Calculated properties

HSE06 hybrid DFT run on rutile GeO2, complex of As at the Ge position and the Ge vacancy (remark: the host may rearrange around As_Ge–v_Ge(0); As_Ge–v_Ge can rearrange into a lower defect) finished: (0/2−) transition level above the valence band = 1.49 eV, (0/2−) transition level below the conduction band = 2.25 eV
r2SCAN and r2SCAN+rVV10 run on CuInSiSe4 [I-4] (remark: signs depend on the cell's orientation) finished: 51 component of the linear electro-optic tensor r = -3.33 pm/V, 41 component of the linear electro-optic tensor r = -3.27 pm/V, 13 component of the linear electro-optic tensor r = -3.13 pm/V, 63 component of the linear electro-optic tensor r = -2.97 pm/V
r2SCAN meta-GGA run on CdGeN2 [Pna21], (210) surface finished: E_surf = 1.58 J/m^2
PBE0 run on HfO2 [Pca2_1], complex of Ta at the Hf position and Zr at the Hf position (remark: some electrons of Ta_Hf–Zr_Hf(-4) may be the host's own; some electrons of Ta_Hf–Zr_Hf(-5) may be the host's own; Ta_Hf–Zr_Hf(-5) may not be converged) finished: (4−/5−) transition level above the valence band = 6.05 eV
a learned potential run on Si0.74Al0.18La0.08O1.87 glass finished: ρ = 2.589 g/cm^3, number density = 67.172 atoms/nm³, mean cationic coordination number = 4.235
r2SCAN+D3(BJ)-ATM run on ordered Ga0.5Al0.5As [P3m1], neutral Ga vacancy (site 1 of 3), vs. pure elements, 48 atoms/cell (remark: doubtful: it includes the strain energy of another functional's geometry) finished: E_form = 3.79 eV
r2SCAN meta-GGA run on Y4MgRh5 [P4/mmm] finished: mean atomic volume = 18.9 Å3/atom
r2SCAN+rVV10 run on GdSCl [P2_1/c] finished: E_hull = 1 meV per atom, cohesive energy per atom = 5.42 eV per atom, mass density = 4.97 g/cm^3
r2SCAN+SOC run on TaRuN2 [Pmm2] finished: DOS within ~0.2 eV of E_F = 0.327 states/eV per atom, average Fermi velocity = 4.431 10⁵ m/s
r2SCAN meta-GGA run on Fe3Zn10 [Fmm2] finished: mean Bader basin volume V_Bader of Fe = 12.3 Å^3, mean Bader basin volume V_Bader of Zn = 13.9 Å^3
HSE06 hybrid DFT run on Rb2GeClBr5 [I4mm], constrained to the Cs2GeClBr5 lattice (remark: doubtful) finished: harmonic average of the effective mass of holes over crystal directions = 1.443 m_e
PBEsol + spin-orbit coupling run on Hf6GaBi2 [P-62m] finished: unscreened plasma energy ħω_pl = 1.9 eV, root-mean-square Fermi velocity = 0.32 ×10⁶ m/s, ħω_ln = 11 meV, ħω̄_2 = 14 meV, λ⟨ω²⟩ = 30 meV², energy below which phonons contribute 50% of the EPC constant λ = 13 meV